CaPdP2O8 (P-3, No. 147) by r2SCAN → computed VBM–CBM gap 2.05 eV
AlGa2AsSe3 (Cm, No. 8) by r2SCAN → computed VBM–CBM gap 0.78 eV
lithium mercury indium sulfide (LiHg2InS4) (I-4, No. 82) by HSE06 → computed VBM–CBM gap 1.88 eV
Mg3ZrO5 (C2/m), no spin by r2SCAN → computed VBM–CBM gap 5.06 eV
Au4AgCu3Hf4Mg4 (P-43m, No. 215), in the unit cell of Mg4Hf4Cu3AgZn4 by optB88-vdW → computed VBM–CBM gap 0.00 eV
cesium lead bromide (Cs2Pb3Br8) (C2/m, No. 12) by HSE06 → computed VBM–CBM gap 3.91 eV
pyrite-type RuS2 by HSEsol → computed VBM–CBM gap 1.83 eV; vs experiment: band gap 1.3 eV
Ta-In compound Ta7In (Fm-3m, No. 225) by r2SCAN → computed VBM–CBM gap 0.00 eV